trigermanium tetranitride (Ge3N4) (P4̄3m); r²SCAN, quasi-harmonic to first order, at constant pressure, with the electrons' part, if any; heat capacity at constant pressure at 300 K (r2SCAN): 116.9 J/(mol K)
AsLaNiO₆ (P6₃22); r²SCAN, quasi-harmonic to first order, at constant pressure, with the electrons' part, if any; heat capacity at constant pressure at 300 K (r2SCAN): 161.1 J/(mol K)
Mn6Ga2C (P4/mmm); r²SCAN, quasi-harmonic to first order, at constant pressure, with the electrons' part, if any; heat capacity at constant pressure at 300 K (r2SCAN): 206.1 J/(mol K)
AsGaSZn (R3m); r²SCAN+rVV10, quasi-harmonic to first order, at constant pressure, with the electrons' part, if any; heat capacity at constant pressure at 300 K (r2SCAN): 92.0 J/(mol K)
post-perovskite calcium metastannate (CaSnO3); r²SCAN, quasi-harmonic to first order, at constant pressure, with the electrons' part, if any; heat capacity at constant pressure at 300 K (r2SCAN): 99.5 J/(mol K)
GeNiY (Pnma); r²SCAN, quasi-harmonic to first order, at constant pressure, with the electrons' part, if any; heat capacity at constant pressure at 300 K (r2SCAN): 73.8 J/(mol K)
HgN₂Ti₃ (P6₃/mmc); r²SCAN, quasi-harmonic to first order, at constant pressure, with the electrons' part, if any; heat capacity at constant pressure at 300 K (r2SCAN): 123.0 J/(mol K)
HfN₄Zr₄ (C2/m); r²SCAN, quasi-harmonic to first order, at constant pressure, with the electrons' part, if any; heat capacity at constant pressure at 300 K (r2SCAN): 186.3 J/(mol K)
Th2ZrNbSb2 (Immm); r²SCAN, quasi-harmonic to first order, at constant pressure, with the electrons' part, if any; heat capacity at constant pressure at 300 K (r2SCAN): 149.4 J/(mol K)
gallium antimonate (GaSbO4) (Cmmm); r²SCAN, quasi-harmonic to first order, at constant pressure, with the electrons' part, if any; heat capacity at constant pressure at 300 K (r2SCAN): 108.6 J/(mol K)
As₃Ca₂Rh₃ (Immm); r²SCAN, quasi-harmonic to first order, at constant pressure, with the electrons' part, if any; heat capacity at constant pressure at 300 K (r2SCAN): 195.2 J/(mol K)
beryllium aluminium oxide (BeAl2O4) (R3̄); r²SCAN, quasi-harmonic to first order, at constant pressure, with the electrons' part, if any; heat capacity at constant pressure at 300 K (r2SCAN): 105.7 J/(mol K) [measured: BeAl2O4 (chrysoberyl, Pnma): heat capacity 106 J/(mol K) (323 K)]